crystal & symmetry & functional & result \\
\hline
tetragonal thallium zirconium oxide Tl4ZrO4 & No. 84 & r2SCAN+rVV10 & unit cell volume (Z = 2) 361.1 Å³ \\
cubic calcium silver phosphide CaAgP & No. 216 & r2SCAN+D3(BJ) & unit cell volume 257.6 Å³; number of atoms in the cell 12; volume per atom 21.47 Å³ \\